| Crystal | Symmetry | System | Theory | Remark | Result | measured |
|---|---|---|---|---|---|---|
| amorphous (SiO2)0.658(Y2O3)0.248(La2O3)0.094 | - | - | DFT (r2SCAN) | a learned potential made the glass | formation energy -3.382 eV/atom | - |
| CsGa7 | R-3m | - | DFT (r2SCAN) | - | superconducting gap 0.22 meV; gap spread 55 %; London penetration depth 97 nm; coherence length 310 nm; Sommerfeld coefficient with phonon enhancement 6.3 mJ/(K² mol of formula units); states of both spins at Fermi level 0.21 per eV per atom | - |
| Co3Ga2Mn | P-3m1 | - | PBEsol+DMFT | - | largest lasting moment of a d shell in the paramagnet 3.368 μB; largest instantaneous moment of a d shell 3.563 μB | - |
| La6MoO12 | R-3 | - | DFT (r2SCAN) | - | band edge's slope at 300 K (conduction edge at a fixed lattice) -0.35 meV/K; band edge's zero point shift (conduction edge at a fixed lattice) -537 meV; band edge's shift at 300 K (conduction edge at a fixed lattice) -611 meV | - |
| PdTe2 deposited on β-Ga2O3(100) | - | - | DFT (r2SCAN) | - | interface energy 0.99 J/m² | - |
| K4O12Pu3Tl | Fmmm | - | r²SCAN shifted to the HSE06 gap | - | refractive index at 589 nm (along a) 2.20; refractive index at 589 nm (along b) 2.58; refractive index at 589 nm (along c) 2.69 | - |
| Y3Cu2Ga | P-3m1 | - | DFT (r2SCAN) | - | colour CIELAB (L*) 73; colour CIELAB (a*) 1; colour CIELAB (b*) 2; colour CIELAB (C*) 2 | - |
| NbS8W3 | Pmm2 | - | r²SCAN+rVV10 | - | mean Bader basin volume (Nb) 11.8 Å³; mean Bader basin volume (W) 13.0 Å³; mean Bader basin volume (S) 21.2 Å³ | - |
| SrAu2O4 | I41/a | Cl on O's site | hybrid DFT (HSE06) | - | transition level above valence band (+1/0) 2.49 eV; transition level below conduction band (+1/0) 0.76 eV; transition level above valence band (0/-1) 2.64 eV; transition level below conduction band (0/-1) 0.62 eV | - |
| O5Pb2W | C2/m | - | r²SCAN+U | - | density 7.98 g/cm³; energy above competing phases 9 meV/atom | - |
| SSe7TiV3 | Pm | - | PBEsol+DMFT | - | largest lasting moment of a d shell in the paramagnet 0.750 μB; largest instantaneous moment of a d shell 1.883 μB; mass enhancement of the quasiparticles 1.636 | - |
| vanadia (V2O5) | Pnma | (001)-oriented surface, outermost layer half a layer of O, subsurface O, O, V, 2 O, V, V, 2 O, V, O, O, 2 O and O, from the bulk band edges | r²SCAN+rVV10 | - | surface ionization energy 9.1 eV | - |
| BeK2P2Rb2 | R-3m | - | r²SCAN+rVV10 shifted to the HSE06 gap | - | refractive index at long wavelengths 2.13; electronic permittivity 4.52; refractive index at 589 nm 2.40; birefringence at long wavelengths 0.286; birefringence at 589 nm 0.476; onset of direct absorption at 1 per μm 2.47 eV | - |
| cubic Ba2BiO6Ta | Fm-3m | - | DFT (r2SCAN) | has imaginary modes; without LO-TO splitting | highest zone-center phonon frequency 809 cm-1 | - |
| cubic dimagnesium silicide | - | - | optB86b-vdW | - | formation energy -0.2 eV/atom | formation enthalpy = -63.59 kJ/mol (cubic) |
| BaAu6Sb2 | P4/mmm | - | DFT (r2SCAN) | - | nearest neighbours (Au–Sb) 2.76 Å; nearest neighbours (Au–Au) 2.88 Å; nearest neighbours (Ba–Sb) 3.73 Å | - |
| alpha-germanium monotelluride (11-20) surface | - | outermost layer half a layer of GeTe, subsurface GeTe | r²SCAN+rVV10 | - | outer atoms move out from slab middle (Te) -0.03 Å; outer atoms move out from slab middle (Ge) -0.33 Å | - |
| AgAu2Sn | Fm-3m | - | DFT (r2SCAN) | - | states at the Fermi level 0.22 per eV per atom | - |
| BiCaIn | Cmcm | - | r²SCAN+rVV10 | - | volume 32 Å³/atom | - |
| ordered Hf0.5Zr0.5Mo2 | F-43m | - | DFT (r2SCAN) | - | formation energy -0.1 eV/atom | - |
| Hf3InN2 | P6_3/mmc | neutral V_{In}, at the In-rich extreme | DFT (r2SCAN) | - | unrelaxed formation energy 3.09 eV | - |
| O4Pb2V | I4/mmm | - | DFT (r2SCAN) | - | volume 14 Å³/atom | - |
| B2O5Pb2 | P1 | Bi_{Pb}, Wyckoff position 1a at (0.75, 0.49, 0.17), chemical potentials most favourable to the defect | r²SCAN with HSE06 band edges | further charges may be stable | formation energy with Fermi level in mid gap 0.02 eV | - |
| CaO12P3SnTi | R3c | - | r²SCAN+U | - | net magnetic moment 0.1 μB/atom | - |